Computed values

tetragonal Ga2Mn2YC (space group P4/mmm) / HISS / unit-cell volume 93.75 Å³ / number of atoms in the cell 6
tetragonal CuLu2La (space group P4mm) / SevenNet-l3i5 (machine-learned potential) / unit-cell volume 108.2 Å³ / number of atoms in the cell 4 / volume per atom 27.04 Å³
monoclinic SnZnAgCuS4 (space group P21) / DFT (PBEsol) / unit-cell volume 333.9 Å³ / number of formula units Z 2
Co5Ni3SiGe3 (space group P3m1) / MACE-MPA-0 (machine-learned potential) / unit-cell volume (12 atoms) 138.0 Å³
ZrMoSiGe (space group Pmmm) / rev-vdW-DF2 / unit-cell volume (Z = 1) 67.40 Å³
Fe2NiPt (space group P4/mmm) / DFT (r2SCAN) / unit-cell volume (Z = 1) 50.40 Å³ / volume per atom 12.60 Å³
SrCa2PbSe4 (space group P2/m) / AM05 / unit-cell volume (8 atoms) 220.8 Å³ / volume per atom 27.60 Å³
orthorhombic Cd8SeTe7 (space group Fmm2) / DFT (r2SCAN) / unit-cell volume 2201 Å³ / number of formula units Z 4
WC-type NbN (space group P-6m2) / PET-OMat-S (machine-learned potential) / unit-cell volume (Z = 1) 22.22 Å³
trigonal PbRb2F6 (space group P-3m1) / DFT (r2SCAN) / unit-cell volume 157.2 Å³ / number of formula units Z 1
monoclinic V3SrO8 (space group C2/m) / DFT (r2SCAN) / unit-cell volume 338.9 Å³ / number of atoms in the cell 24
tetragonal ordered K0.5Na1.5Se (space group P-4m2) / DFT (LDA) / unit-cell volume 163.7 Å³ / number of atoms in the cell 6 / volume per atom 27.29 Å³
tetragonal ordered LiI0.5Cl0.5 (space group P4/mmm) / DFT (PBE) / unit-cell volume (4 atoms) 90.75 Å³
rhombohedral Al2Ga5SbAs6 (space group R3m) / MACE-MPA-0 (machine-learned potential) / unit-cell volume (hexagonal axes, Z = 3) 1027 Å³
monoclinic K2SiO3 (space group P21/c) / DFT (PBEsol) / unit-cell volume 1197 Å³ / number of atoms in the cell 72
orthorhombic GaB5N4P2 (space group Amm2) / GFN1-xTB (tight binding) / unit-cell volume (Z = 2) 290.1 Å³
rock salt NpN / PET-OMat-S (machine-learned potential) / unit-cell volume 114.4 Å³ / number of formula units Z 4
orthorhombic Sn4Cu (space group Ccce) / DFT (r2SCAN) / unit-cell volume (20 atoms) 479.3 Å³
hexagonal ScYCSe (space group P-6m2) / DFT (r2SCAN) / unit-cell volume (Z = 2) 146.7 Å³
alpha-V2Zn2O7 (space group C2/c) / r²SCAN+rVV10 / unit-cell volume (44 atoms) 565.0 Å³
tetragonal IrB (space group P4/nmm) / DFT (LDA) / unit-cell volume 41.50 Å³ / number of formula units Z 2
Hf5ZrMnZn5 (space group Imm2) / DFT (r2SCAN) / unit-cell volume (24 atoms) 418.2 Å³
rhombohedral U2EuSrO8 (space group R-3m) / DFT (r2SCAN) / unit-cell volume (hexagonal axes, 36 atoms) 485.6 Å³ / volume per atom 13.49 Å³
TaW2SiMo2 (space group I4/mmm) / DFT (PBEsol) / unit-cell volume 368.1 Å³ / number of atoms in the cell 24
trigonal MoHfS3Te (space group P3m1) / optPBE-vdW / unit-cell volume 135.2 Å³ / number of atoms in the cell 6 / volume per atom 22.54 Å³
monoclinic Al2Si2O7 (space group P21/c) / DFT (r2SCAN) / unit-cell volume 228.8 Å³ / number of formula units Z 2 / volume per atom 10.40 Å³
orthorhombic In3P2As (space group Pmn21) / DFT (r2SCAN) / unit-cell volume (Z = 2) 319.6 Å³
rock salt LaTe (space group Fm-3m) / HSE06+D3 / unit-cell volume (8 atoms) 254.7 Å³
cubic Ni7Mn (space group Fm-3m) / MEAM (force field) / unit-cell volume 355.1 Å³ / number of atoms in the cell 32
Ba4SrFeTa2O12 (space group Cm) / r²SCAN+U / unit-cell volume (40 atoms) 602.8 Å³
monoclinic Ta2Te3 (space group C2/m) / vdW-DF-cx / unit-cell volume (20 atoms) 512.6 Å³ / volume per atom 25.63 Å³
monoclinic ZrCu (space group Cm) / MEAM (force field) / unit-cell volume 277.0 Å³ / number of formula units Z 8